Calculated properties

Ba2SmUS6 [P21/c] by r2SCAN+rVV10 → unit cell volume (20 atoms) 556.6 Å³
Cs2SnBr6 [Fm-3m] by rSCAN → unit cell volume 1317 Å³, number of formula units Z 4, volume per atom 36.60 Å³
palladium chloride [P-1, no. 2] by r2SCAN+rVV10 → unit cell volume 269.9 Å³, number of formula units Z 4
ordered Mg0.75Zn0.25O [Cm, no. 8] by r2SCAN → unit cell volume (96 atoms) 902.4 Å³
SrCaSn [Pnma] by r2SCAN+rVV10 → unit cell volume 413.9 Å³, number of atoms in the cell 12, volume per atom 34.49 Å³
ZrTi2TaN4 [R3m, no. 160] by PBEsol → unit cell volume (hexagonal axes) 245.0 Å³, number of atoms in the cell 24
SmNiSi2 [Cmcm] by r2SCAN → unit cell volume (Z = 4) 267.5 Å³, volume per atom 16.72 Å³
InGa2Al2As5 [I-4m2] by PBEsol → unit cell volume 475.6 Å³, number of atoms in the cell 20